Simulation summary

- EuRu₂P₂ (No. 139): r²SCAN maximum ρλ over the transport axes 19.2 ×10⁻¹⁶ Ω m², transport spin polarization P<sub>t</sub> -20 %
- Pm-3m ZrRh3(100) on P42/nmc HfO2(001): r²SCAN+rVV10 shortest interatomic distance across the interface 2.07 Å, potential step due to the interface dipole 0.48 eV
- trigonal Cu<sub>2</sub>Ni<sub>3</sub>Pt (#164): PET-OMat-S (machine-learned potential) modulus of rigidity (Hill average) 76.14 GPa, Hill Young's modulus E<sub>H</sub> 200.7 GPa, elastic modulus C<sub>11</sub> 314.5 GPa, elastic modulus C<sub>12</sub> 124.8 GPa, elastic modulus C<sub>13</sub> 113.5 GPa, elastic modulus C<sub>33</sub> 319.8 GPa
- rhombohedral Cl<sub>6</sub>K<sub>3</sub>Y (#148): BLYP computed largest energy gap near the Fermi level 5.393 eV, computed gap between the highest occupied and lowest unoccupied levels 5.393 eV
- cubic CuMgPdZr (#216): r²SCAN elastic tensor component C<sub>11</sub> 159 GPa, elastic tensor component C<sub>12</sub> 100 GPa, elastic tensor component C<sub>44</sub> 46.2 GPa
- trigonal NbSe<sub>7</sub>TeW<sub>3</sub> (#156): r²SCAN+D3(BJ) volume 21 Å3/atom
- non-crystalline Pb-Nb-Zr-Bi-O (cation ratio Pb:Nb:Zr:Bi = 45:27:20:8): r²SCAN+rVV10 (remark: a learned potential made the glass; the cells have voids) harmonic lattice specific heat C<sub>V</sub> at 500 K 0.336 J g⁻¹ K⁻¹, harmonic lattice specific heat C<sub>V</sub> at 600 K 0.345 J g⁻¹ K⁻¹
- Y5Sb4P (I4/mmm): r²SCAN+rVV10 interband ε<sub>2</sub> at 3 eV 10, interband ε<sub>2</sub> at 5 eV 11